First-principles data

formula  symmetry  case  functional  result  expt.
KBe2P2  I4/mmm  element: K  PBEsol, harmonic  top-to-bottom frequency ratio of the lowest-lying gap in the PBEsol phonon spectrum (1 when there is no gap) 1.13; ZPE (PBEsol) 55.5 meV atom⁻¹; S_vib (298 K, PBEsol) 114.5 J/(mol K); K-projected mean phonon frequency from PBEsol 118 cm⁻¹; average force constant of the K atoms from DFT-PBEsol 35 N/m; DFT-PBEsol per-axis ⟨u²⟩^(1/2) of K at T = 0 K 0.0628 angstrom  -
Na5AgTe3  P3m1  element: Ag  PBEsol, harmonic  top-to-bottom frequency ratio of the lowest-lying gap in the PBEsol phonon spectrum (1 when there is no gap) 1.14; ZPE (PBEsol) 21.2 meV atom⁻¹; S_vib (298 K, PBEsol) 395.1 J/(mol K); constant-volume heat capacity at 298 K (PBEsol, harmonic approximation) 217.8 J/(mol K); Ag-projected mean phonon frequency from PBEsol 45 cm⁻¹; DFT-PBEsol per-axis ⟨u²⟩^(1/2) of Ag at T = 298 K 0.216 angstrom  -
KClO4  C2/c  -  PBEsol, harmonic  top-to-bottom frequency ratio of the lowest-lying gap in the PBEsol phonon spectrum (1 when there is no gap) 2.68; ZPE (PBEsol) 79.3 meV atom⁻¹; S_vib (298 K, PBEsol) 163.2 J/(mol K); constant-volume heat capacity at 298 K (PBEsol, harmonic approximation) 103.8 J/(mol K)  KClO4 (Pnma): standard entropy 151 J/(mol K) (298.15 K), heat capacity 110 J/(mol K) (287 to 318 K, mean over range)
Li2ZnF4  C2/m  -  PBEsol, harmonic  top-to-bottom frequency ratio of the lowest-lying gap in the PBEsol phonon spectrum (1 when there is no gap) 1; ZPE (PBEsol) 54.4 meV atom⁻¹; S_vib (298 K, PBEsol) 158.2 J/(mol K)  -
RbNbCl6  R-3  element: Rb  PBEsol, harmonic  top-to-bottom frequency ratio of the lowest-lying gap in the PBEsol phonon spectrum (1 when there is no gap) 1.49; ZPE (PBEsol) 27.8 meV atom⁻¹; S_vib (298 K, PBEsol) 340.0 J/(mol K); constant-volume heat capacity at 298 K (PBEsol, harmonic approximation) 187.2 J/(mol K); Rb-projected mean phonon frequency from PBEsol 41 cm⁻¹; DFT-PBEsol per-axis ⟨u²⟩^(1/2) of Rb at T = 298 K 0.299 angstrom  -
magnesium cyanamide (MgCN2)  Pnma  -  PBEsol, harmonic  top-to-bottom frequency ratio of the lowest-lying gap in the PBEsol phonon spectrum (1 when there is no gap) 1.34; ZPE (PBEsol) 108.1 meV atom⁻¹; S_vib (298 K, PBEsol) 57.6 J/(mol K); constant-volume heat capacity at 298 K (PBEsol, harmonic approximation) 64.8 J/(mol K)  -
PbCdS2  R-3m  -  PBEsol, harmonic  top-to-bottom frequency ratio of the lowest-lying gap in the PBEsol phonon spectrum (1 when there is no gap) 1; ZPE (PBEsol) 23.6 meV atom⁻¹; S_vib (298 K, PBEsol) 166.0 J/(mol K)  -
ThAu2Be2  I4/mmm  element: Au  PBEsol, harmonic  top-to-bottom frequency ratio of the lowest-lying gap in the PBEsol phonon spectrum (1 when there is no gap) 2.57; ZPE (PBEsol) 36.1 meV atom⁻¹; S_vib (298 K, PBEsol) 181.5 J/(mol K); Au-projected mean phonon frequency from PBEsol 76 cm⁻¹; average force constant of the Au atoms from DFT-PBEsol 84 N/m; DFT-PBEsol per-axis ⟨u²⟩^(1/2) of Au at T = 0 K 0.0359 angstrom  -